Calculated properties

When Ba2BiCl in R-3m is calculated with DFT (r2SCAN), the incompressibility is 21 GPa. We ran DFT (r2SCAN) on Y3Cu8Zn in R3m and found that its incompressibility is 100 GPa. We ran DFT (r2SCAN) on RbLiWO₄ in P6₃ (remark: doubtful: the cell is unstable against strain in DFT) and found that its incompressibility is 27 GPa. When BaCuCrTe₃ in P2₁/m is calculated with DFT-PBEsol, the incompressibility is 40 GPa. We ran DFT (r2SCAN) on Hf2CoCuSn2 in P-4m2 and found that its incompressibility is 131 GPa. When ordered MgSe₀.₁₂₅Te₀.₈₇₅ in R3m is calculated with MACE-MPA-0 (machine-learned potential), the incompressibility is 38 GPa. When CuAl₃As₂Te₂ in P-4m2 is calculated with r2SCAN+rVV10, the incompressibility is 68 GPa. We ran DFT (r2SCAN) on Sn₅Se₆ in C2/m and found that its incompressibility is 40 GPa. We ran DFT (r2SCAN) on Ta3WMo2 in P4/mmm and found that its incompressibility is 246 GPa. When Mg₅Rh₃ in I4/mmm is calculated with DFT (r2SCAN), the incompressibility is 97 GPa. When Y₃Mg₃Ir₂Cu in P-62m is calculated with DFT (r2SCAN), the incompressibility is 87 GPa. When ErPd₂Si₂ in I4/mmm is calculated with DFT (r2SCAN), the incompressibility is 145 GPa. We ran DFT (r2SCAN) on Nb₂ZnAl₃ in P6₃/mmc and found that its incompressibility is 154 GPa. We ran r2SCAN+rVV10 on CaMgSb2 in Pnma and found that its incompressibility is 40 GPa. We ran r2SCAN+rVV10 on Cs2Ge2S5 in C2/c and found that its incompressibility is 16 GPa. When MgZn₂Se₃ in Cc is calculated with DFT (r2SCAN), the incompressibility is 59 GPa.